Calculated properties

tetragonal Ba2CaTe2 (barium calcium telluride) [P4/mbm, no. 127] by r2SCAN+rVV10 -> Ca quadrupolar coupling magnitude 2.59 MHz, Ca NQR frequency ν_NQR (highest line) 0.555 MHz, main component V_zz of the EFG tensor at Te 7.78 ×10²¹ V/m², quadrupole asymmetry parameter for tellurium 0.79
tetragonal KICl4 (potassium tetrachloroiodate) [I4/mcm, no. 140] by r2SCAN+rVV10 -> I quadrupolar coupling magnitude 3048 MHz, I NQR frequency ν_NQR (highest line) 914 MHz, main component V_zz of the EFG tensor at Cl 23.3 ×10²¹ V/m², quadrupole asymmetry parameter for chlorine 0.01, Cl quadrupolar coupling magnitude 46.0 MHz, Cl NQR frequency ν_NQR (highest line) 23.0 MHz
Mg2Zn [I4/mcm] by r²SCAN -> Zn quadrupolar coupling magnitude 4.95 MHz, Zn NQR frequency ν_NQR (highest line) 1.48 MHz
Cs2LiMnS4 [Fddd] by r2SCAN+rVV10 -> Li quadrupolar coupling magnitude 0.049 MHz, Li NQR frequency ν_NQR (highest line) 0.025 MHz, main component V_zz of the EFG tensor at Mn -0.69 ×10²¹ V/m², quadrupole asymmetry parameter for manganese 0.28, Mn quadrupolar coupling magnitude 5.54 MHz, Mn NQR frequency ν_NQR (highest line) 1.64 MHz
Eu2Mn(BO3)2 [C2/m] by r2SCAN+U -> Mn quadrupolar coupling magnitude 24.2 MHz, Mn NQR frequency ν_NQR (highest line) 6.52 MHz, main component V_zz of the EFG tensor at B 2.62 ×10²¹ V/m², quadrupole asymmetry parameter for boron 0.08, B quadrupolar coupling magnitude 2.57 MHz, B NQR frequency ν_NQR (highest line) 1.29 MHz
monoclinic CrKP2SeS6 [C2, no. 5] by r2SCAN+rVV10 -> Cr quadrupolar coupling magnitude 3.20 MHz, Cr NQR frequency ν_NQR (highest line) 1.60 MHz, main component V_zz of the EFG tensor at P 2.34 ×10²¹ V/m², quadrupole asymmetry parameter for phosphorus 0.39, main component V_zz of the EFG tensor at Se -46.6 ×10²¹ V/m², quadrupole asymmetry parameter for selenium 0.47
MnRuAl2 [P4/mmm] by r²SCAN -> Ru quadrupolar coupling magnitude 52.9 MHz, Ru NQR frequency ν_NQR (highest line) 15.3 MHz, main component V_zz of the EFG tensor at Al -0.11 ×10²¹ V/m², quadrupole asymmetry parameter for aluminum 0.93, Al quadrupolar coupling magnitude 0.375 MHz, Al NQR frequency ν_NQR (highest line) 0.100 MHz
Ba5Ge2As [I4/mcm] by r²SCAN -> As quadrupolar coupling magnitude 32.5 MHz, As NQR frequency ν_NQR (highest line) 16.3 MHz
monoclinic Mg6In2Ga intermetallic [C2/m, no. 12] by r²SCAN -> Ga quadrupolar coupling magnitude 10.7 MHz, Ga NQR frequency ν_NQR (highest line) 5.75 MHz
monoclinic SrCa2CoF8 (strontium calcium cobalt fluoride) [P2/m, no. 10] by r2SCAN+U -> Ca quadrupolar coupling magnitude 0.789 MHz, Ca NQR frequency ν_NQR (highest line) 0.168 MHz, main component V_zz of the EFG tensor at Co 3.91 ×10²¹ V/m², quadrupole asymmetry parameter for cobalt 0.17, Co quadrupolar coupling magnitude 39.7 MHz, Co NQR frequency ν_NQR (highest line) 8.48 MHz
SrCo2Zn9 [I41/amd] by r²SCAN -> Co quadrupolar coupling magnitude 64.4 MHz, Co NQR frequency ν_NQR (highest line) 13.0 MHz
rhombohedral CaPd6Ga12 intermetallic [R-3m, no. 166] by r²SCAN -> Pd quadrupolar coupling magnitude 16.7 MHz, Pd NQR frequency ν_NQR (highest line) 4.43 MHz
orthorhombic AgCdVO4 (silver cadmium vanadium oxide) [Pnma, no. 62] by r²SCAN -> V quadrupolar coupling magnitude 2.98 MHz, V NQR frequency ν_NQR (highest line) 0.629 MHz
tetragonal Ba2MgPt4Sn3 intermetallic [P-4m2, no. 115] by r²SCAN -> Mg quadrupolar coupling magnitude 6.04 MHz, Mg NQR frequency ν_NQR (highest line) 1.81 MHz
KHgAs [P63/mmc] by r2SCAN+rVV10 -> As quadrupolar coupling magnitude 161 MHz, As NQR frequency ν_NQR (highest line) 80.7 MHz
tetragonal CaCu2Ge2 (calcium copper germanide) [I4/mmm, no. 139] by r²SCAN -> Cu quadrupolar coupling magnitude 0.496 MHz, Cu NQR frequency ν_NQR (highest line) 0.248 MHz, main component V_zz of the EFG tensor at Ge 5.29 ×10²¹ V/m², quadrupole asymmetry parameter for germanium 0.00, Ge quadrupolar coupling magnitude 25.0 MHz, Ge NQR frequency ν_NQR (highest line) 4.17 MHz
orthorhombic Gd2ThP3 (gadolinium thorium phosphide) [Immm, no. 71] by r²SCAN -> Th quadrupolar coupling magnitude 175 MHz, Th NQR frequency ν_NQR (highest line) 50.2 MHz
monoclinic MgIn2F8 (magnesium indium fluoride) [C2/m, no. 12] by r²SCAN -> In quadrupolar coupling magnitude 183 MHz, In NQR frequency ν_NQR (highest line) 30.0 MHz
trigonal MnTlIO6 [P312, no. 149] by r²SCAN -> O quadrupolar coupling magnitude 7.51 MHz, O NQR frequency ν_NQR (highest line) 2.06 MHz
tetragonal Sr2Pt4CuP3 (strontium platinum copper phosphide) [P-4m2, no. 115] by r²SCAN -> Cu quadrupolar coupling magnitude 8.10 MHz, Cu NQR frequency ν_NQR (highest line) 4.05 MHz
orthorhombic Sr4CoRuO8 (strontium cobalt ruthenium oxide) [Cmmm, no. 65] by r2SCAN+U -> Ru quadrupolar coupling magnitude 29.7 MHz, Ru NQR frequency ν_NQR (highest line) 8.92 MHz
tetragonal ZnHgGeS4 [I-4, no. 82] by r²SCAN -> Ge quadrupolar coupling magnitude 2.57 MHz, Ge NQR frequency ν_NQR (highest line) 0.429 MHz, main component V_zz of the EFG tensor at S 12.1 ×10²¹ V/m², quadrupole asymmetry parameter for sulfur 0.84, S quadrupolar coupling magnitude 20.4 MHz, S NQR frequency ν_NQR (highest line) 11.3 MHz
KCuCm2Se4 [Cmcm] by r2SCAN+rVV10 -> Cu quadrupolar coupling magnitude 11.6 MHz, Cu NQR frequency ν_NQR (highest line) 6.54 MHz
tetragonal Ca2Pt4Ga3Bi intermetallic [P-4m2, no. 115] by r²SCAN -> Bi quadrupolar coupling magnitude 281 MHz, Bi NQR frequency ν_NQR (highest line) 46.9 MHz
rhombohedral Sc4Pt2ZnGa intermetallic [R-3m, no. 166] by r²SCAN -> Ga quadrupolar coupling magnitude 1.16 MHz, Ga NQR frequency ν_NQR (highest line) 0.579 MHz
Ti3VIn2 [P-3m1] by r²SCAN -> In quadrupolar coupling magnitude 25.8 MHz, In NQR frequency ν_NQR (highest line) 4.29 MHz
tetragonal Sc2MnPtC (scandium manganese platinum carbide) [P4/mmm, no. 123] by r²SCAN -> Mn quadrupolar coupling magnitude 128 MHz, Mn NQR frequency ν_NQR (highest line) 38.5 MHz
orthorhombic VNiPt intermetallic [Pmmn, no. 59] by r²SCAN -> Ni quadrupolar coupling magnitude 7.61 MHz, Ni NQR frequency ν_NQR (highest line) 4.05 MHz
monoclinic Pd2Pt8Sb (palladium platinum antimonide) [C2/m, no. 12] by r²SCAN -> Sb quadrupolar coupling magnitude 46.4 MHz, Sb NQR frequency ν_NQR (highest line) 12.7 MHz
triclinic MgCoFe2Ti3P6O24 [P1, no. 1] by r2SCAN+U -> Co quadrupolar coupling magnitude 87.9 MHz, Co NQR frequency ν_NQR (highest line) 17.9 MHz
tetragonal LaNiRuB2 (lanthanum nickel ruthenium boride) [I-4m2, no. 119] by r²SCAN -> Ni quadrupolar coupling magnitude 8.98 MHz, Ni NQR frequency ν_NQR (highest line) 4.49 MHz, main component V_zz of the EFG tensor at Ru 8.44 ×10²¹ V/m², quadrupole asymmetry parameter for ruthenium 0.00, Ru quadrupolar coupling magnitude 93.9 MHz, Ru NQR frequency ν_NQR (highest line) 28.2 MHz
trigonal BaSrIn2Ge2 (barium strontium indium germanide) [P-3m1, no. 164] by r²SCAN -> Sr quadrupolar coupling magnitude 12.3 MHz, Sr NQR frequency ν_NQR (highest line) 2.06 MHz, main component V_zz of the EFG tensor at In 0.73 ×10²¹ V/m², quadrupole asymmetry parameter for indium 0.00, In quadrupolar coupling magnitude 13.6 MHz, In NQR frequency ν_NQR (highest line) 2.27 MHz